Within HSE06+D3, Br$_3$GeH$_4$N (R3) is found to have a cell volume V (hexagonal axes, 27 atoms) of 560.5 Å³ and a volume per atom of 20.76 Å³.

Within r2SCAN+rVV10, KNaSe$_3$ (Cmc2$_1$) is found to have a volume of the unit cell of 541.2 Å³ and a number of formula units Z of 4.

Within rev-vdW-DF2, Mo$_4$Se$_3$Te$_5$ (Cm) is found to have a volume of the unit cell of 567.8 Å³ and a number of formula units Z of 2.

ordered Hf$_{0.75}$Zr$_{0.25}$N (Pm$\bar{3}$m) was studied in MS2, where its unit cell volume (8 atoms) equals 92.02 Å³ and its volume per atom equals 11.50 Å³.